DFT results

PBEsol gives Ni2LiP2 (No. 139) a unit-cell volume (10 atoms) of 126.2 Å³ and a volume per atom of 12.62 Å³. r2SCAN predicts that B2Al3As4Sb (Imm2) has a unit cell volume (20 atoms) of 403.2 Å³. PBEsol gives Ta5BSn3 (No. 193) a unit cell volume (Z = 2) of 308.1 Å³. optB88-vdW predicts that Sn3Sr2BaO9 (No. 123) has a unit-cell volume (15 atoms) of 214.3 Å³. SCAN+rVV10 predicts that La4S4TeSe (C2/m) has a unit cell volume of 685.2 Å³ and a number of atoms in the cell of 20. MACE-MPA-0 (machine-learned potential) predicts that FeCoPd2 (Fm-3m) has a cell volume V (Z = 4) of 226.0 Å³. r2SCAN+SOC gives W4Nb (No. 87) a volume of the conventional unit cell of 162.7 Å³ and a number of atoms in the cell of 10. PBE gives Cu3Ba2LuO6 (No. 123) a unit cell volume of 180.9 Å³ and a number of formula units Z of 1.